Simulation summary

formula	symmetry	theory	result
IrTi₂	I4/mmm, #139	rev-vdW-DF2	conventional cell volume (6 atoms) 91.23 Å³
La₈SrBa₃F₃₂	P1, #1	PBE0	unit cell volume (44 atoms) 644.2 Å³
GaO	Imm2, #44	MACE-MPA-0 (machine-learned potential)	volume of the unit cell 127.0 Å³; number of formula units Z 4
WPO₄	Amm2, #38	PET-OMAD-S (machine-learned potential)	cell volume V 187.2 Å³; number of atoms in the cell 12
MgAg2SnTe2Se2	Fmm2	HSE06	unit cell volume 976.1 Å³; number of formula units Z 4; volume per atom 30.50 Å³
Y₂Ca₂O₅	P1̄, #2	r2SCAN	unit-cell volume 276.3 Å³; number of atoms in the cell 18
NbFeSi	Pnma	r²SCAN+rVV10	volume of the conventional unit cell 165.2 Å³; number of atoms in the cell 12; volume per atom 13.77 Å³
HfCu6Sb	P4/mmm	N12	unit-cell volume (Z = 1) 113.1 Å³
Al₃Cu₂NiZr₃	P6̄2m, #189	r2SCAN	unit cell volume (9 atoms) 146.3 Å³
TiSnPtSe6	P3m1	rVV10	cell volume (Z = 1) 215.4 Å³; volume per atom 23.93 Å³
HfAl₂PbO₆	P4/mmm, #123	MACE-MPA-0+D3(BJ) (machine-learned potential)	volume of the unit cell 103.0 Å³; number of atoms in the cell 10; volume per atom 10.30 Å³
Al₃InAsSb₃	Cm, #8	PET-OMat-S (machine-learned potential)	unit cell volume 476.9 Å³; number of atoms in the cell 16